DFT results

[r2SCAN] Sr2Rh2Cu3 (C2/m): reflectance (λ = 450 nm) = 50 %, reflectance (λ = 550 nm) = 52 %, reflectance (λ = 633 nm) = 56 %, reflectance (λ = 650 nm) = 57 %
[r2SCAN+rVV10] PtAu2Sb6 (P-31m): enthalpy of formation = -0.10 eV atom⁻¹
[OFR2] CrPt6Tl (P4/mmm): enthalpy of formation = -0.16 eV atom⁻¹
[PBEsol] CsK2YbP2O8 (P-3m1), N(O) defect (site 1 of 2), substituted fraction x = 1/16: ΔE_sub = 5.41 eV
[HSE06] Na4Sn2OsVO12 (P-1): calculated electronic band gap = 1.08 eV
[r2SCAN] ZrCoC (P-62m): closest Co–C contact distance = 2.18 Å, closest Zr–C contact distance = 2.45 Å
[r2SCAN] RhIr2Zn (C2/m): real permittivity ε′ at 633 nm = -19, imaginary part of the relative permittivity at 633 nm = 30
[r2SCAN] Zr3Al (Pm-3m) (remark: without LO-TO splitting): highest Γ-point phonon frequency = 244 1/cm